| Formula | Space group | Case | Theory | Remark | Result |
|---|---|---|---|---|---|
| 4H-zinc sulfide | P6₃mc, #186 | under uniaxial strain of -3% in the [11̄00] direction, other dimensions fixed | Stillinger-Weber (force field) | - | ΔE vs. the undeformed cell 7.896 meV/atom; longitudinal stress in uniaxial tension (+) or compression (−) -4.916 GPa |
| SrZn₂In(112̄0) surface | R3m, #160 | 6.6 Å slab | HSE06 | doubtful: it includes the strain energy of another functional's geometry | E_surf 0.67 J m⁻² |
| KCaAsCl₆ | P312, #149 | - | r²SCAN+rVV10 | - | shortest As–Cl bond length 2.51 angstrom; shortest Ca–Cl bond length 2.72 angstrom; shortest K–Cl bond length 3.09 angstrom |
| Na₅BiF₈ | C2/m, #12 | - | r2SCAN | - | ΔHf -2.80 eV/atom |
| Be2B2O5 | Pna21 | - | r2SCAN | - | magnetic moment per atom 0.00 μB/atom |
| Ba₃Sr₁₂La | P4/mmm, #123 | - | r2SCAN | - | number of 5p electrons per barium atom in filled states 6.0; barycentre of the filled part of the Ba 5p band referenced to the Fermi energy -14.65 eV; number of 5d electrons per lanthanum atom in filled states 2.8; barycentre of the filled part of the La 5d band referenced to the Fermi energy -0.63 eV; number of 4f electrons per lanthanum atom in filled states 0.032 |
| tetragonal BaSrTi₂O₆(100) [perovskite (110)] grown on tetragonal CuInSe₂(110) | - | - | r²SCAN+rVV10 | - | work per unit area to separate the interface into two free surfaces 0.981 J m⁻²; shortest nearest-neighbour distance across the interface 2.00 angstrom; interfacial dipole -1.65 eV |
| ErPtZn | Pnma, #62 | - | r2SCAN | - | maximum ρλ over the transport axes 33.8 ×10⁻¹⁶ Ω m² |
| cubic scandium oxide | Ia3̄, #206 | hole carriers | HSE06 with spin–orbit coupling | - | Seebeck coefficient (1e+18 cm⁻³ doping, 600 K) 799 μV K⁻¹; Seebeck coefficient (1e+19 cm⁻³ doping, 600 K) 600 μV K⁻¹; Seebeck coefficient (1e+20 cm⁻³ doping, 600 K) 402 μV K⁻¹; Seebeck coefficient (1e+21 cm⁻³ doping, 600 K) 201 μV K⁻¹ |
| ZrRuCoGe | P4/nmm | - | PBEsol+DMFT | - | largest persistent d-electron local moment in the paramagnet 0.335 μ_B; largest instantaneous d-shell magnetic moment 1.452 μ_B; quasi-particle mass in units of the bare band mass 1.494 |
| La2PbAt2 | P-3m1 | - | r²SCAN+rVV10 | - | ΔHf -1.23 eV/atom |
| Rb₂Zn₃BeF₁₂ | R3̄m, #166 | - | r2SCAN | - | mean Bader charge on rubidium atoms 0.94 e; mean Bader charge on zinc atoms 1.68 e; mean Bader charge on beryllium atoms 1.81 e; mean Bader charge on fluorine atoms -0.73 e |